Simulation summary

We ran PET-OMat-S (machine-learned potential) on tetragonal Ni₄Pd₃ [I4/mmm] and found that its cell volume is 179.3 Å³ and its number of atoms in the cell is 14.
We ran MS-B86bl on cubic LiPbRhTi [F4̄3m] and found that its cell volume is 257.8 Å³, its number of atoms in the cell is 16 and its volume per atom is 16.11 Å³.
We ran rVV10 on rhombohedral Cl₆CoTi [R3] and found that its cell volume (hexagonal axes, 24 atoms) is 547.8 Å³ and its volume per atom is 22.82 Å³.
We ran PBEsol on monoclinic Bi₂La₂O₄SSe [Pm] and found that its cell volume is 201.8 Å³, its number of atoms in the cell is 10 and its volume per atom is 20.18 Å³.
When NaLiTa2S6 [R32] is calculated with PET-OMAD-S+D3(BJ) (machine-learned potential), the cell volume (hexagonal axes) is 575.1 Å³, the number of formula units Z is 3 and the volume per atom is 19.17 Å³.
When monoclinic S₃Se₂Sn₃Te [Cm] is calculated with r2SCAN+D3(BJ), the cell volume (Z = 2) is 463.7 Å³ and the volume per atom is 25.76 Å³.
We ran PBE+D3(BJ) on monoclinic BiSb₃Te₆ [Pm] and found that its cell volume is 320.3 Å³ and its number of formula units Z is 1.
When tetragonal CdMgTe₄Zn₂ [I4̄2m] is calculated with PET-MAD-S 1.6+D3(BJ) (machine-learned potential), the cell volume is 491.6 Å³, the number of formula units Z is 2 and the volume per atom is 30.73 Å³.
When monoclinic NOP [Cc] is calculated with PET-OMat-S+D3(BJ) (machine-learned potential), the cell volume (Z = 4) is 149.2 Å³ and the volume per atom is 12.43 Å³.
We ran SCAN on hexagonal titanium dicarbide (TiC₂) [P6/mmm] and found that its cell volume is 23.77 Å³ and its number of atoms in the cell is 3.
We ran MACE-MPA-0+D3(BJ) (machine-learned potential) on monoclinic LuO₄P₄Y₃Zn₄ [Pm] and found that its cell volume is 259.0 Å³, its number of atoms in the cell is 16 and its volume per atom is 16.19 Å³.
When hexagonal Ba₄GaGe₇ [P6̄m2] is calculated with MACE-MPA-0 (machine-learned potential), the cell volume (Z = 1) is 350.5 Å³ and the volume per atom is 29.21 Å³.
When tetragonal Cr₄Fe₅ [I4/mmm] is calculated with PET-OMat-S (machine-learned potential), the cell volume (18 atoms) is 204.9 Å³ and the volume per atom is 11.39 Å³.
We ran SOGGA on orthorhombic Ag₅Al [Cmmm] and found that its cell volume (Z = 2) is 193.7 Å³.
We ran r2SCAN+rVV10 on rhombohedral Ba₂FN [R3̄m] and found that its cell volume (hexagonal axes, Z = 3) is 269.9 Å³ and its volume per atom is 22.49 Å³.
When InAl5P4Bi2 [P3m1] is calculated with rMS-RPBEl, the cell volume is 299.3 Å³ and the number of formula units Z is 1.
We ran SevenNet-0 (machine-learned potential) on TiTaNb2Ge2 [P4mm] and found that its cell volume is 103.3 Å³ and its number of atoms in the cell is 6.
When Cd5Al4S11 [C2] is calculated with r2SCAN+rVV10, the cell volume is 917.6 Å³, the number of atoms in the cell is 40 and the volume per atom is 22.94 Å³.
We ran SevenNet-l3i5 (machine-learned potential) on monoclinic AuCoSe₄ [P2₁/c] and found that its cell volume (Z = 2) is 238.0 Å³ and its volume per atom is 19.84 Å³.
When orthorhombic AlCu₆GaSr₄ [Fmm2] is calculated with PBEsol, the cell volume is 1073 Å³ and the number of formula units Z is 4.
We ran r2SCAN on rhombohedral CaSeSrTe [R3m] and found that its cell volume (hexagonal axes) is 379.5 Å³ and its number of formula units Z is 3.
When TaMoO5 [C2/c] is calculated with r2SCAN+U, the cell volume (Z = 4) is 339.4 Å³ and the volume per atom is 12.12 Å³.
When hexagonal C₈Nb₉ [P6₃/mcm] is calculated with r2SCAN, the cell volume (34 atoms) is 404.6 Å³ and the volume per atom is 11.90 Å³.
We ran PBEsol on HfRh2Ga [Immm] and found that its cell volume (8 atoms) is 120.6 Å³.